First-principles data

CrMoH2Cl4 (space group P4/m) / PBE / magnetization μ_0M (PBE): 0.00 T